DFT results

Q: What does HSE06 with spin-orbit coupling give for Cu$_{3}$NbTe$_{2}$Se$_{2}$ (Cmm2, No. 35)?
A: The Rashba character of the spin texture around the valence band maximum in HSE06 is 93 %.